Computed values

Within r²SCAN and r²SCAN+rVV10, full-Heusler Ba<sub>2</sub>AuSb is found to have an electronic permittivity of 15.3, an ionic permittivity of 10.6, a refractive index of 3.91, a birefringence of 0.000, a reflectance below the gap of 0.352 and an electronic polarisability of 27.2 Å³ per formula unit.
tetragonal Ruddlesden–Popper Ca<sub>3</sub>Mn<sub>2</sub>O<sub>7</sub> was studied in r²SCAN+U and PBEsol+U, where its electronic permittivity equals 7.00, its ionic permittivity equals 26.4, its refractive index equals 2.65, its birefringence equals 0.174, its reflectance below the gap equals 0.204 and its electronic polarisability equals 21.1 Å³ per formula unit.
Ba<sub>6</sub>Nd<sub>2</sub>Ti<sub>4</sub>O<sub>17</sub> [P6<sub>3</sub>/mmc] was studied in hybrid DFT (HSE06), where its electronic permittivity equals 3.91, its refractive index equals 1.98, its birefringence equals 0.049, its reflectance below the gap equals 0.108 and its electronic polarisability equals 55.5 Å³ per formula unit.
Within r²SCAN+U and HSE06, Zn<sub>3</sub>MnO<sub>4</sub> [Pmn2<sub>1</sub>] is found to have an electronic permittivity of 3.80, an ionic permittivity of 4.79, a refractive index of 1.95, a birefringence of 0.015, a reflectance below the gap of 0.104 and an electronic polarisability of 11.3 Å³ per formula unit.
Experiment gives Ba3(BO3)2 (phase not stated) a refractive index of 1.756 (at 589 nm, least principal value). Within DFT (r2SCAN), Ba<sub>3</sub>(BO<sub>3</sub>)<sub>2</sub> [R-3c] is found to have an electronic permittivity of 3.11, an ionic permittivity of 8.01, a refractive index of 1.76, a birefringence of 0.148, a reflectance below the gap of 0.077 and an electronic polarisability of 17.4 Å³ per formula unit.
NH<sub>4</sub>BAsO<sub>4</sub>F [Cc] was studied in hybrid DFT (HSE06), where its electronic permittivity equals 2.46, its refractive index equals 1.57, its birefringence equals 0.032, its reflectance below the gap equals 0.049 and its electronic polarisability equals 8.67 Å³ per formula unit.
lawrencite (FeCl2) [R-3m] (on the r2SCAN+U+rVV10 structure) was studied in r²SCAN+U+rVV10 with independent particles and HSE06's gap, where its electronic permittivity equals 3.58.
Within r²SCAN and HSE06, Sr2FeN2 [C2/m] is found to have an electronic permittivity of 6.28, an ionic permittivity of 10.6, a refractive index of 2.51, a birefringence of 0.331, a reflectance below the gap of 0.185 and an electronic polarisability of 13.9 Å³ per formula unit.
Mn<sub>3</sub>Ga<sub>2</sub>O<sub>8</sub> [C2/m] was studied in hybrid DFT (HSE06), where its electronic permittivity equals 4.64, its refractive index equals 2.15, its birefringence equals 0.215, its reflectance below the gap equals 0.134 and its electronic polarisability equals 18.5 Å³ per formula unit.
Dy<sub>2</sub>SiO<sub>4</sub>Se [Pbcm] was studied in hybrid DFT (HSE06), where its electronic permittivity equals 4.61, its refractive index equals 2.15, its birefringence equals 0.021, its reflectance below the gap equals 0.133 and its electronic polarisability equals 14.6 Å³ per formula unit.
BaFeN<sub>3</sub> [Cmcm] was studied in hybrid DFT (HSE06), where its electronic permittivity equals 8.08, its refractive index equals 2.84, its birefringence equals 1.002, its reflectance below the gap equals 0.230 and its electronic polarisability equals 12.7 Å³ per formula unit.